Computed values

MnPd2In in Fm-3m
functional: r²SCAN
volume of the conventional unit cell (16 atoms): 259.2 Å³